When ScCuSrSe<sub>3</sub> (Cmcm) is calculated with r²SCAN, the electron Frohlich coupling is 1.53, the electron polaron binding is 43 meV, the electron polaron mass is 1.0 m_e, the hole Frohlich coupling is 1.33, the hole polaron binding is 37 meV and the hole polaron mass is 0.67 m_e.
We ran r²SCAN on Mn<sub>2</sub>ScSiC (Cmcm) and found that its magnetisation is 0.60 T and its spin polarisation at Fermi level is -6 %.
When CB electrons in ordered MgSe<sub>0.8</sub>S<sub>0.2</sub> (Immm) is calculated with HSE06+SOC, the Seebeck coefficient at 600 K (doping 1e+18 per cm³) is -524 μV/K, the Seebeck coefficient at 600 K (doping 1e+19 per cm³) is -327 μV/K and the Seebeck coefficient at 600 K (doping 1e+20 per cm³) is -145 μV/K.
We ran r2SCAN+U+rVV10 on MnHgTl<sub>2</sub>Br<sub>6</sub> (P-1) and found that its theoretical least direct gap is 1.46 eV and its theoretical band gap with spin-orbit coupling is 1.45 eV.
When C<sub>6</sub>H<sub>12</sub>MgO<sub>14</sub>P<sub>2</sub> (P-1) is calculated with r2SCAN+rVV10, the energy above hull is 132 meV/atom, the cohesive energy is 4.75 eV/atom and the density is 2.08 g/cm³.
When Ni<sub>5</sub>Co<sub>4</sub>Mn (Cmmm) is calculated with r²SCAN, the density is 8.90 g/cm³, the cohesive energy is 4.61 eV/atom and the states at Fermi level is 0.63 per eV per atom.
We ran r²SCAN on Np<sub>2</sub>Li<sub>6</sub>O<sub>7</sub> (P-1) and found that its energy above hull is 32 meV/atom, its cohesive energy is 5.17 eV/atom, its density is 5.65 g/cm³ and its formation energy with spin-orbit coupling is -2.633 eV/atom.
We ran HSE06 on Sr3Zn (P4/mmm) (+1% biaxial strain in the (001) plane) and found that its density of states within about 0.2 eV of the Fermi level is 0.631 states/eV per atom and its mean Fermi velocity is 5.380 10⁵ m/s.